Simulation summary

Task: estimate the r2SCAN with HSE06 band edges result for the V_Ba defect in Ruddlesden-Popper barium orthostannate.
Answer: (-1/-2) defect level above the top of the valence band 1.26 eV and (-1/-2) defect level below the bottom of the conduction band 3.11 eV

Task: estimate the r2SCAN result for SrZn4Si2 (Cmmm).
Answer: orbital-resolved DOS at EF for Sr 4d (eV⁻¹ per Sr atom) 0.35, orbital-resolved DOS at EF for Zn 3d (eV⁻¹ per Zn atom) 0.008 and orbital-resolved DOS at EF for Si 3p (eV⁻¹ per Si atom) 0.21

Task: estimate the r2SCAN result for Ce1 Ge1 Pt2 Si1 (P4/nmm).
Answer: ρλ figure of merit along the worst transport axis 40.4 ×10⁻¹⁶ Ω m²

Q: What does LDA give for Ca2 La1 Nb1 O6 (R3) (+2% (0001) biaxial strain, out-of-plane dimension fixed)?
A: The energy relative to the unstrained structure is 11.46 meV/atom and the avg. in-plane stress (+ = tension) is 6.548 GPa.

Task: estimate the PBEsol+DMFT at 600 K with a fixed double counting result for Fe1 Sc1 (I4/mcm) (double counting: fixed, bands: pbesol, kelvin: 600).
Answer: magnetic-ion contribution to the states at the poorer edge of the DMFT gap (0 if there is no gap or a wide band sets it) 0.00 %

Task: estimate the r2SCAN result for ScCrRh2 (P4/mmm).
Answer: average Sc Bader charge 1.57 e, average Cr Bader charge 0.79 e and average Rh Bader charge -1.18 e

Q: What does PBEsol give for Ag2 Au3 Zn3 (P4mm)?
A: The magnetic moment is 0.0 μB per atom.

Q: What does mBEEF give for TlInSn2Bi2 (Pm) (2 + 2 superlattice)?
A: The mean atomic volume is 29 A^3/atom.

Q: What does r2SCAN give for As3 Cd2 Na1 Zn2 (R3̄m)?
A: The ΔHf is -0.3 eV/atom.

Task: estimate the r2SCAN+rVV10 result for amorphous As40Ge30Se30 (remark: a learned potential made the glass).
Answer: constant-volume specific heat (harmonic approximation, 500 K) 0.324 J g⁻¹ K⁻¹ and constant-volume specific heat (harmonic approximation, 600 K) 0.326 J g⁻¹ K⁻¹

Task: estimate the r2SCAN result for Ti1 W1 (Pmma).
Answer: compression modulus 183 GPa

Task: estimate the r2SCAN result for N2 Np1 Sm1 Te1 (P2₁/m) (remark: 4f levels left out).
Answer: calculated Eg (direct) 0.12 eV

Q: What does r2SCAN+rVV10 give for Rb4Y3UTe8 (R-3m)?
A: The electron DOS effective mass is 0.82 m_0, the Nc at 300 K is 1.9e+19 per cm³, the energy difference from the first conduction band to the next with the same spin is 0.00 eV, the exchange splitting between the conduction band minima of the two spin channels is 0.10 eV, the hole effective mass mp* is 8.9 m_0 and the hole DOS mass mdh is 4.0 m_0.

Q: What does r2SCAN+rVV10 shifted to the HSE06 gap give for C₅H₉N₂O₈Tm (C222₁) (remark: 4f levels left out)?
A: The optical absorption edge at 1 μm⁻¹ (direct transitions only) is 6.42 eV, the calculated absorption edge offset above Eg is 0.10 eV, the optical absorption edge at 10 μm⁻¹ (direct transitions only) is 6.78 eV, the direct contribution to the absorption coefficient at 589 nm is 0.00 per μm and the ideal solar cell efficiency for a 0.5 μm thick absorber with direct absorption only is 0.0 %.

Task: estimate the r2SCAN result for B1 Ni6 Si2 (P6̄2m) (remark: has imaginary modes; without LO-TO splitting).
Answer: maximum zone-center phonon frequency (no LO-TO splitting) 582 cm⁻¹

Task: estimate the r2SCAN and r2SCAN+rVV10 result for Bi4 Se3 Te3 (R3m).
Answer: static dielectric constant κ 63

Q: What does r2SCAN + SOC give for Cs2Hg3I8 (Cm)?
A: The spin splitting ΔEVB is 0.00 meV, the valence-band spin-splitting coefficient α is 0.09 eV Å, the spin splitting of the conduction band is 13 meV and the CB spin-splitting coefficient α is 0.28 eV Å.

Q: What does r2SCAN give for Al2 Ru1 Zr6 (P6̄2m)?
A: The orbital-resolved DOS at EF for Zr 4d (eV⁻¹ per Zr atom) is 1.14, the orbital-resolved DOS at EF for Ru 4d (eV⁻¹ per Ru atom) is 0.47 and the orbital-resolved DOS at EF for Al 3p (eV⁻¹ per Al atom) is 0.36.

Q: What does r2SCAN give for ZnIn2TiO6 (R3)?
A: The static dielectric constant κ is 20.

Q: What does r2SCAN give for In1 Si1 Sr1 (C2/m)?
A: The hyperbolic spectral bandwidth Δ(ħω) is 0.00 eV and the mean imaginary part of the interband dielectric function from 800 to 2500 nm is 21.

Q: What does HSE06 give for Al1 La3 O1 (Pm3̄m) (+2.25% shear deformation between [110] and [001])?
A: The DOS within ~0.2 eV of EF is 0.454 states/eV per atom, the energy relative to the unstrained structure is 1.336 meV/atom and the τ is 0.819 GPa.

Task: estimate the r2SCAN+U result for β-ferric oxide (temperature: 600 K).
Answer: median phonon mean free path for heat conduction 30 nm, median velocity of the phonons responsible for heat conduction 3.9 km s⁻¹ and median phonon scattering time for heat-carrying modes 5.3 ps

Q: What does r2SCAN give for Ga3 Hf1 Ir2 Ni1 Zr2 (Amm2)?
A: The unscreened plasma frequency is 1.96 eV, the root-mean-square Fermi velocity is 2.50 ×10⁵ m/s, the product of electrical resistivity ρ and carrier mean free path λ is 39.6 ×10⁻¹⁶ Ω m², the lowest free-carrier plasma energy is 0.91 eV, the maximum plasma frequency is 3.09 eV and the ρλ product along the best axis is 18.0 ×10⁻¹⁶ Ω m².

Q: What does PBEsol give for the (110) surface of Ta5Ru3 (P4/mmm) (6.7 Å film)?
A: The DOS within ~0.2 eV of EF is 0.961 states/eV per atom.